Computed values

crystal & space group & functional & result \\
\hline
Mn3AlC & Pm-3m & WC & unit cell volume 53.72 Å³; number of atoms in the cell 5 \\
KLaSn$_{2}$O$_{6}$ & P4/mmm & DFT (PBE) & unit cell volume 138.8 Å³; number of formula units Z 1 \\
NbSnTe$_{4}$ & P3m1 & rVV10 & conventional cell volume (Z = 1) 187.3 Å³ \\
Cs$_{3}$KSe$_{4}$ & Immm & r²SCAN+rVV10 & conventional cell volume (16 atoms) 665.0 Å³ \\
Al$_{4}$As$_{3}$N & P$\bar{4}$3m & GFN1-xTB (tight binding) & unit cell volume 151.1 Å³; number of formula units Z 1 \\
FeNiB$_{2}$ & Amm2 & DFT (PBEsol) & unit cell volume (Z = 2) 61.96 Å³ \\
LiHfRh$_{4}$Ga$_{2}$ & P4/mmm & r2SCAN meta-GGA & conventional cell volume (8 atoms) 112.2 Å³ \\
Nb$_{5}$WC$_{3}$N$_{3}$ & P3m1 & r2SCAN meta-GGA & unit-cell volume (Z = 1) 132.3 Å³; volume per atom 11.02 Å³ \\
In$_{2}$PSb & R3m & r2SCAN meta-GGA & unit cell volume (hexagonal axes) 363.9 Å³; number of formula units Z 3; volume per atom 30.32 Å³ \\
NaCu$_{2}$ & P6/mmm & PET-OMat-S (machine-learned potential) & volume of the conventional unit cell 54.83 Å³; number of atoms in the cell 3; volume per atom 18.28 Å³ \\
YCu$_{4}$Ag & F$\bar{4}$3m & r2SCAN meta-GGA & unit cell volume (24 atoms) 356.2 Å³; volume per atom 14.84 Å³ \\
VZn$_{2}$ & I4/mmm & r2SCAN meta-GGA & cell volume 83.10 Å³; number of atoms in the cell 6 \\
YPd$_{2}$SiP & I4mm & r2SCAN meta-GGA & cell volume V 166.9 Å³; number of formula units Z 2 \\
Ti$_{2}$MnAu$_{2}$CoAl$_{2}$ & P$\bar{4}$m2 & PET-OMat-S (machine-learned potential) & unit cell volume (Z = 1) 116.7 Å³; volume per atom 14.59 Å³ \\
FeAu5 & P-62m & r2SCAN meta-GGA & conventional cell volume 101.2 Å³; number of atoms in the cell 6 \\
NbWAl$_{6}$ & Cmmm & DFT (PBEsol) & volume of the unit cell (16 atoms) 243.6 Å³ \\
Tl$_{2}$Se & P$\bar{3}$m1 & rev-vdW-DF2 & volume of the conventional unit cell 98.04 Å³; number of formula units Z 1; volume per atom 32.68 Å³ \\
Sc$_{2}$Pb & P6$_{3}$/mmc & HSE06 hybrid DFT & unit cell volume (Z = 2) 140.3 Å³ \\
YScAg$_{2}$ & P4/mmm & DFT (PBEsol) & cell volume V 84.61 Å³; number of formula units Z 1 \\
Li2CdGeS4 & I-42m & DFT (PBEsol) & unit cell volume (Z = 2) 335.0 Å³; volume per atom 20.94 Å³ \\
CdIn2SnSb4 & Cm & PET-OMAD-S (machine-learned potential) & unit-cell volume (Z = 2) 550.5 Å³ \\
Cu$_{3}$BiSe$_{4}$ & Pmm2 & DFT (PBEsol) & volume of the conventional unit cell (Z = 1) 183.5 Å³; volume per atom 22.94 Å³ \\
LuOCl & P4/nmm & optB86b-vdW & unit cell volume (Z = 2) 95.64 Å³ \\
Sr3Ca5N4F4 & Cm & PET-MAD-S 1.6 (machine-learned potential) & unit cell volume 539.3 Å³; number of formula units Z 2 \\